First-principles data

## PdAuAg2Bi6 in P2, monoclinic
PBEsol results
unit cell volume: 255.6 Å³
number of formula units Z: 1
volume per atom: 25.56 Å³

## Al4PAs2Sb in Pmm2
r²SCAN results
unit cell volume: 189.9 Å³
number of atoms in the cell: 8
volume per atom: 23.74 Å³

## CdBiS2Br in C2/m, monoclinic
PBEsol results
unit cell volume (Z = 4): 485.4 Å³

## PbMn6Te7 in R3m, rhombohedral
PET-OMat-S (machine-learned potential) results
unit cell volume (hexagonal axes): 1435 Å³
number of atoms in the cell: 42
volume per atom: 34.18 Å³

## CuSiO3 in Pnma
r²SCAN results
unit cell volume: 205.8 Å³
number of atoms in the cell: 20
volume per atom: 10.29 Å³

## CuNbO3 in R-3c, rhombohedral
HSE06 results
unit cell volume (hexagonal axes, 30 atoms): 329.4 Å³
volume per atom: 10.98 Å³

## ScMo in P4/nmm
r²SCAN results
unit cell volume: 78.20 Å³
number of atoms in the cell: 4

## NbVN2 in Imm2, orthorhombic
r²SCAN results
unit cell volume (8 atoms): 78.03 Å³